crystal	symmetry	system	expt.	method	remark	result
CrAsSe	Pca21	-	-	r2SCAN meta-GGA	-	volume 19.1 Å³/atom
K₂NaGaP₂ (potassium sodium gallium phosphide)	Ibam	electrons	-	HSE06 + SOC	-	Seebeck coefficient at 600 K (doping 1e+18 per cm³) -645 μV/K; Seebeck coefficient at 600 K (doping 1e+19 per cm³) -448 μV/K; Seebeck coefficient at 600 K (doping 1e+20 per cm³) -262 μV/K; Seebeck coefficient at 600 K (doping 1e+21 per cm³) -123 μV/K
BaAg₄Sb₂ (barium silver antimonide)	P4₂/mnm	(100) facet, 12.7 Å slab	-	r2SCAN meta-GGA	-	work function 4.21 eV
Ba3OS2	P-3m1	-	-	r2SCAN meta-GGA	-	formation energy -2.47 eV/atom
Tl₃PuS₃ (thallium plutonium sulfide)	P2₁/m	-	-	r²SCAN+rVV10	-	electrons per atom (filled shells, S 3p) 4.5; band centre from the valence band top (filled shells, S 3p) -3.04 eV
Be2SnSiAs4	I-4	(123) surface	-	r2SCAN meta-GGA	may be polar	surface energy 0.98 J/m2
SrV₂O₆ (strontium vanadium oxide)	C2/m	+0.8% (010) biaxial strain	-	r²SCAN+D3(BJ)	-	energy relative to the unstrained cell 0.643 meV/atom; mean in-plane stress, positive in tension 0.957 GPa
rock-salt HfN	-	-	density = 13840 kg/m³, cohesive energy = 7.99 eV per atom (NaCl type)	r2SCAN meta-GGA	-	density 13.80 g/cm³; energy above competing phases 39 meV/atom; cohesive energy 7.45 eV/atom; states at Fermi level 0.30 per eV per atom
C4H6N7NaO2	P21/c	-	-	r²SCAN+rVV10	-	formation energy -0.30 eV/atom
C in place of Si at the interface of Ti5Si3(0001) on Si(111)	-	0.49×10¹⁴ per cm²	-	r2SCAN meta-GGA	another sort of site lies lower; the contact is strongly strained; the reference site may not be converged; an idealized interface; this method failed its lab check	segregation energy (from the interior of Si) -2.45 eV; segregation energy (from the interior of Ti5Si3) -3.51 eV
CrFeGaC (chromium iron gallium carbide)	P3̄m1	-	-	r2SCAN meta-GGA	-	formation energy 0.02 eV/atom
InSnF₅ (indium tin fluoride)	Immm	-0.75% (001) biaxial strain	-	HSE06 hybrid DFT	-	computed smallest direct gap 3.926 eV
NaCuMnSe₂S	Cmcm	-	-	r2SCAN meta-GGA	-	states at the Fermi level per eV per atom of its element (Cu 3d) 0.36; states at the Fermi level per eV per atom of its element (Mn 3d) 0.21; states at the Fermi level per eV per atom of its element (Se 4p) 0.36; states at the Fermi level per eV per atom of its element (S 3p) 0.49
FrTaSiS₅	P1̄	-	-	r²SCAN+rVV10	-	distance to the next valence band 0.09 eV
GaZrF₅ (gallium zirconium fluoride)	C2/c	-	-	r2SCAN meta-GGA	-	electron mass (along c) 1.6 m_e
Zr-Cu-Ag compound ZrCu₄Ag	F4̄3m	-	-	r2SCAN meta-GGA	-	density 9.03 g/cm³; energy above competing phases -23 meV/atom; cohesive energy 4.18 eV/atom; states at Fermi level 0.61 per eV per atom